DFT results

[GW (G₀W₀@PBE)] fluorite-type SrCl2 (space group Fm-3m), +0.5% biaxial strain in the (110) plane: computed E_gap = 7.72 eV; vs observed: unstrained SrCl2 (Fm-3m): band gap 7.5 eV
[DFT (r2SCAN)] tetragonal TaHfSi (space group P4/nmm, no. 129): density = 12.12 g cm⁻³, E_hull (compound itself excluded from the hull) = 0 meV per atom, cohesive energy per atom = 7.03 eV per atom, DOS at the Fermi level = 0.35 per eV per atom
[DFT (r2SCAN)] orthorhombic IrLiSiO4 (space group Imma, no. 74): mean atomic volume = 10.0 Å³ per atom
[DFT (r2SCAN)] Na3ZnH5 (space group I4/mcm): mean atomic volume = 12.3 Å³ per atom